DFT results

With PET-OMat-S (machine-learned potential), we obtain for InGa3Sb4 (P-43m) a unit cell volume of 253.1 Å³ and a number of formula units Z of 1.
With PET-OMat-S (machine-learned potential), we obtain for Zr4Ag (I4/mmm) a unit cell volume of 220.5 Å³ and a number of atoms in the cell of 10.
With r2SCAN meta-GGA, we obtain for CdScAlTe4 (I-4) a unit cell volume of 489.7 Å³ and a number of formula units Z of 2.
Calculations on K₃Ge₃N₅ (P-1) with r2SCAN meta-GGA yield a unit cell volume (Z = 2) of 345.4 Å³.
With r2SCAN meta-GGA, we obtain for Sr2Cu2O5 (Pmmm) a unit cell volume of 111.2 Å³, a number of formula units Z of 1 and a volume per atom of 12.36 Å³.
With r2SCAN meta-GGA, we obtain for Zr₂Pt₃ (I4/mmm) a unit cell volume (Z = 2) of 180.1 Å³.
Calculations on Ti₂SiGeO₈ (Immm) with DFT (PBEsol) yield a unit cell volume of 228.3 Å³ and a number of formula units Z of 2.
Calculations on YMg₅Pd₃Zn₃ (Imm2) with SOGGA yield a unit cell volume (Z = 2) of 410.5 Å³.